| compound | symmetry | system | theory | remark | result |
|---|---|---|---|---|---|
| Nb6MoPd | Cmmm | at 6 GPa | DFT-r2SCAN | - | electronic density of states near the Fermi level (within about 0.2 eV) 0.722 states/eV per atom |
| TiPd2 | I4/mmm, No. 139 | under uniaxial strain of +1% in the [100] direction | DFT-r2SCAN | - | electronic density of states near the Fermi level (within about 0.2 eV) 0.601 states/eV per atom; mean Fermi velocity ⟨v_F⟩ 3.440 10⁵ m/s; uniaxial stress σ (positive in tension) -2.376 GPa |
| Co8Pt | I4/mmm, No. 139 | under uniaxial strain of +1% in the [110] direction | HLE17 | - | electronic density of states near the Fermi level (within about 0.2 eV) 0.778 states/eV per atom; spin polarisation near the Fermi level -73.27 %; highest spin moment of any atom 1.777 μB |
| CaRuZn2 | P4/mmm, No. 123 | - | DFT-PBEsol | - | electronic density of states near the Fermi level (within about 0.2 eV) 0.514 states/eV per atom; mean Fermi velocity ⟨v_F⟩ 2.983 10⁵ m/s; Voigt–Reuss–Hill shear modulus 43.30 GPa; aggregate Young's modulus Y (VRH) 111.9 GPa; elastic stiffness c11 130.0 GPa; elastic stiffness c12 100.7 GPa |
| MgSc4Co5 | P4/mmm, No. 123 | in the unit cell of MgV4Co5 | LAK | doubtful | electronic density of states near the Fermi level (within about 0.2 eV) 0.259 states/eV per atom |
| Pt2Ni3Al5 | C2/m, No. 12 | (001) biaxial strain, ε = -1.5% | DFT-PBEsol | - | electronic density of states near the Fermi level (within about 0.2 eV) 0.385 states/eV per atom; strain energy 6.127 meV per atom; mean in-plane normal stress in the tension-positive convention -5.242 GPa |
| YNi2Ge2 | I4/mmm, No. 139 | - | AM05 | - | electronic density of states near the Fermi level (within about 0.2 eV) 0.661 states/eV per atom |
| MgFePd6 | P4/mmm | +1% biaxial strain in the (001) plane | MVS | - | electronic density of states near the Fermi level (within about 0.2 eV) 0.790 states/eV per atom; spin polarisation near the Fermi level -31.02 %; highest spin moment of any atom 3.482 μB |
| HfNiSi3(100) slab | Cmmm, No. 65 | slab thickness = 5.8 Å | DFT-HSE06 | - | electronic density of states near the Fermi level (within about 0.2 eV) 0.347 states/eV per atom |
| Cu4AuSn | C2, No. 5 | - | DFT-HSE06 | - | electronic density of states near the Fermi level (within about 0.2 eV) 0.208 states/eV per atom |
| CoAg5 | P4/mmm, No. 123 | - | r²SCAN+rVV10 | - | electronic density of states near the Fermi level (within about 0.2 eV) 0.392 states/eV per atom; spin polarisation near the Fermi level -31.45 %; highest spin moment of any atom 2.100 μB |
| Si2C | I-4m2, No. 119 | in the unit cell of Ge2C | SG4 | - | electronic density of states near the Fermi level (within about 0.2 eV) 0.125 states/eV per atom |
| Y3CuZn3Si2 | P-62m, No. 189 | - | DFT-r2SCAN | - | electronic density of states near the Fermi level (within about 0.2 eV) 0.247 states/eV per atom |
| TiMoN2 | Amm2, No. 38 | - | DFT-PBEsol | - | electronic density of states near the Fermi level (within about 0.2 eV) 0.272 states/eV per atom; Voigt–Reuss–Hill shear modulus 238.7 GPa; aggregate Young's modulus Y (VRH) 579.4 GPa; Poisson's ratio ν_H in the Hill approximation 0.214; polycrystalline longitudinal elastic wave velocity v_l 9.393 km/s; transverse acoustic velocity v_T in polycrystalline form 5.669 km/s |
| TaGa2Al | I4/mmm, No. 139 | - | r²SCAN+SOC | - | electronic density of states near the Fermi level (within about 0.2 eV) 0.144 states/eV per atom |
| TiZrGeSe6 | R3, No. 146 | - | rVV10 | - | electronic density of states near the Fermi level (within about 0.2 eV) 0.561 states/eV per atom |
| Co5Ga4Al | P4/mmm, No. 123 | under uniaxial strain of -1.5% in the [110] direction | DFT-HSE06 | doubtful: the average over energy may be far from the value at the Fermi level itself, and can even change the other way | electronic density of states near the Fermi level (within about 0.2 eV) 0.264 states/eV per atom |
| SmCoGe | P4/nmm, No. 129 | - | DFT-HSE06 | - | electronic density of states near the Fermi level (within about 0.2 eV) 0.409 states/eV per atom; spin polarisation near the Fermi level 1.68 %; highest spin moment of any atom 5.846 μB |
| Mo2P3 | P-6m2, No. 187 | - | DFT-r2SCAN | - | electronic density of states near the Fermi level (within about 0.2 eV) 0.196 states/eV per atom |
| La2Ni4CuSi3 | P-4m2 | -1.5% biaxial strain in the (110) plane | LAK | - | electronic density of states near the Fermi level (within about 0.2 eV) 0.616 states/eV per atom |
| γ''-NbNi3 | I4/mmm | +1% uniaxial strain along [001] | DFT-PBEsol | - | electronic density of states near the Fermi level (within about 0.2 eV) 0.416 states/eV per atom; mean Fermi velocity ⟨v_F⟩ 4.033 10⁵ m/s; strain energy 0.817 meV per atom; uniaxial stress σ (positive in tension) 2.229 GPa |
| Co3In2Ge2 | Immm | - | HLE17 | - | electronic density of states near the Fermi level (within about 0.2 eV) 0.607 states/eV per atom |
| HfZr2S2Se2Te2 | Cm | -1.2% biaxial strain in the (001) plane | DFT (LDA) | - | electronic density of states near the Fermi level (within about 0.2 eV) 0.192 states/eV per atom |
| YReNi4 | F-43m, No. 216 | - | rMS-RPBEl | - | electronic density of states near the Fermi level (within about 0.2 eV) 1.011 states/eV per atom; spin polarisation near the Fermi level -30.47 %; highest spin moment of any atom 1.611 μB |